Computed values

PbSn5Te6 in C2/m | SG4 | minimum optical phonon frequency ω_min at the Γ point (imaginary modes negative): 38.99 cm⁻¹
InP, missing P atom (VP), at the allowed chemical potentials that minimize its formation energy | r²SCAN+rVV10 with HSE06 band edges (remark: further charges may be stable) | charge-state +1 formation energy (EF at the VB maximum): 1.29 eV | charge-state 0 formation energy (EF at the VB maximum): 2.31 eV | charge-state -1 formation energy (EF at the VB maximum): 3.19 eV | charge-state -2 formation energy (EF at the VB maximum): 4.94 eV | charge-state -3 formation energy (EF at the VB maximum): 6.69 eV
TbPtAl in Pnma, no. 62 | r²SCAN | ratio of absorption cross-section to particle volume for a small sphere suspended in water at wavelengths of 400 to 700 nm: 20 μm²/μm³ | ratio of absorption cross-section to particle volume for a small sphere suspended in water at wavelengths of 700 to 1350 nm: 4.9 μm²/μm³
NdBO3 in Pnma, no. 62 | r²SCAN | hole effective mass along the b axis: 0.79 m_0 | c-axis hole mass mh,c: 0.96 m_0 | hole effective mass along [100]: 22 m_0
MgMn2(PO4)2 in P-1, at 600 K | r²SCAN+U | lattice thermal conductivity κL: 2.4 W/(m·K) | phonon thermal conductivity of the isotopically pure crystal: 2.4 W/(m·K) | κph with boundary scattering for 100 nm grains: 2.1 W/(m·K) | lattice heat diffusivity: 0.80 mm²/s | heat capacity at constant volume (Cv): 3.00 MJ/(m³ K) | heat-capacity-weighted phonon–phonon linewidth in per cent of frequency: 5.9
KPuTe4 in P4/nbm, no. 125 | r²SCAN+rVV10 | electron effective mass: 5.60 m_0
Hf4CO in I41md, no. 109 | HSE06 | computed band-gap energy: 0.00 eV
Sc2MoO6 in Pc, no. 7 | r²SCAN | net magnetization: 0.00 μB/atom
Ba2TlSbO6 in I4/m, no. 87, P = 8 GPa | GGA-PBEsol (remark: without LO-TO splitting) | ω_max(Γ): 735 cm⁻¹
YbGa in Pm-3m, no. 221 | r²SCAN (remark: without LO-TO splitting) | ω_max(Γ): 135 cm⁻¹
Ti3Rh4Au in P4/mmm, no. 123 | r²SCAN | nearest-neighbour bond length d(Ti–Rh): 2.59 Å | nearest-neighbour bond length d(Rh–Au): 2.80 Å
CePa4N5 in R-3m, no. 166 | r²SCAN | net magnetization: 0.00 μB/atom
HfB2 in P-3m1, no. 164, substitutional Al impurity at the B site (AlB), 1 of 36 replaced | SevenNet-0 (machine-learned potential) | substitution energy: 3.29 eV
CaFe2O4-type NaTi2O4 | r²SCAN+U | L*: 41 | CIELAB a*: 0.00 | b* value: -6 | CIELAB chroma C*: 6
orthorhombic perovskite SrRuO3, rhodium dissolved at low concentration | r²SCAN (remark: it replaces Ru) | enthalpy of solution at saturation: -0.03 eV | relaxation volume ΔV_rel: 0.4 Å³ per solute atom | magnetic moment m of the solute: 0.2 Bohr magnetons
Ba2NbSnO6 in P4/mmm, no. 123 | r²SCAN | density: 6.856 g/cm3 | nearest-neighbor distance averaged over all atoms: 2.228 Å | unit cell dimension a: 5.851 Å | unit-cell parameter c: 4.120 Å | mean bond length between the Sn site and its 6 nearest neighbours: 2.076 Å
WPt4Cu3 in I4/mmm, no. 139, (100) slab, t_film = 9.7 Å | HSE06 (remark: doubtful: it includes the strain energy of another functional's geometry) | surface formation energy: 2.22 J/m2
Sr8Rh5 in Pm-3m, no. 221, (111) slab, outermost layer half a plane of Rh, subsurface 4 Sr | r²SCAN | surface formation energy: 0.52 J/m2
TiRu5Si4 in P4/mmm, no. 123 | PBEsol+SOC | average DOS within approximately ±0.2 eV of the Fermi level: 0.286 states/eV per atom
MgAgZn2 in I-4m2, no. 119 | GGA-PBEsol | minimum optical phonon frequency ω_min at the Γ point (imaginary modes negative): 105.1 cm⁻¹
NbWRu6Si4 in I4/mmm, no. 139, P = 6 GPa | r²SCAN | minimum optical phonon frequency ω_min at the Γ point (imaginary modes negative): 56.13 cm⁻¹
amorphous La67Hf25Ta8 oxide | r²SCAN+rVV10 (remark: a learned potential made the glass; this method failed its lab check; its conductivities tend to be low) | κAF at room temperature: 0.750 W/(m·K) | heat diffusivity at room temperature: 0.337 mm²/s
K2Li2CuPdS4 in Cm, no. 8 | r²SCAN+D3(BJ) | average DOS within approximately ±0.2 eV of the Fermi level: 0.251 states/eV per atom
TaNb2Mo2 in Cmcm | r²SCAN | unscreened Drude ħω_p: 7.03 eV | lowest bare plasma energy over all polarisations: 6.42 eV | energy of the lowest-lying plasmon: 10.91 eV | plasmonic FOM (−Re ε/Im ε) at 633 nm: 0.18 | absorptance averaged over the solar spectrum in the opaque limit: 33 % | light transmittance τv of a 10 nm layer: 19 %
LiY2OsO6 in P21/c, no. 14 | r²SCAN | enthalpy of formation: -2.73 eV/atom
InCrO2 in C2/m, no. 12, (010) plane strained biaxially by +1.5%, remaining dimensions unchanged | r²SCAN | average DOS within approximately ±0.4 eV of the Fermi level: 0.062 states/eV per atom | largest atomic spin magnetic moment: 2.839 Bohr magnetons | elastic strain energy: 6.513 meV per atom | average in-plane normal stress (+ tensile, − compressive): 5.613 GPa
K2NaOI in P4/mmm, no. 123 | r²SCAN+rVV10 | distance to the convex hull: 49 meV per atom | cohesive energy Ec: 2.89 eV/atom | density: 3.08 g/cm3 | energy of formation including the spin-orbit interaction: -1.428 eV/atom
Ra2GdAmO6 in Fm-3m | r²SCAN | electron DOS mass mde: 29 m_0 | conduction band effective density of states Nc at room temperature: 4e+21 cm^-3 | CB1–CB2 separation within the CBM spin channel: 0.00 eV | hole effective mass: 5.8 m_0 | valence-band density-of-states effective mass: 7.7 m_0 | valence band effective density of states Nv at room temperature: 5.3e+20 cm^-3
BaEr2NiO5 in Immm, no. 71 | r²SCAN+U (remark: 4f levels left out; 4f moments left out) | band gap pressure coefficient: -27.7 meV/GPa | computed dE_g/d ln V: 4.19 eV | computed change in the smallest direct energy gap per unit volumetric strain: 3.15 eV | volume dependence of the magnetic moment, ∂ln m/∂ln V: 0.05 | K: 151 GPa
chalcopyrite AgAlTe2, temperature: 300, mass of: Ag, mass: 197.0 | Boltzmann equation in r²SCAN+rVV10, with Ag's mass set to 197 | directionally averaged κL at room temperature from the r2SCAN phonon BTE with one element's mass altered: 1.03 W/(m·K) | r2SCAN Boltzmann-transport lattice thermal conductivity κl along the best-conducting direction at room temperature after mass substitution on one element: 1.06 W/(m·K) | lowest directional κL at room temperature (r2SCAN, phonon BTE, mass of one element altered): 0.96 W/(m·K) | ratio of κph along the most conductive direction to that along the least conductive at room temperature with one element assigned a different mass (Boltzmann transport, r²SCAN meta-GGA): 1.11 | κ_lat (avg., isotopically pure, 300 K, r2SCAN-BTE, mass of one element modified): 1.03 W/(m·K) | average phonon linewidth-to-frequency ratio at room temperature from the r2SCAN Boltzmann transport equation with the mass of one element modified: 3.07 %
Hf2TaRu5Si2 in P4/mbm, no. 127 | r²SCAN | mean atoms-in-molecules (AIM) charge on Hf: 1.80 e | mean atoms-in-molecules (AIM) charge on Ta: 1.31 e | mean atoms-in-molecules (AIM) charge on Ru: -1.20 e | mean atoms-in-molecules (AIM) charge on Si: 0.54 e
Ba2AlRuO6 in Fm-3m, no. 225 | r²SCAN | net magnetization: 0.00 μB/atom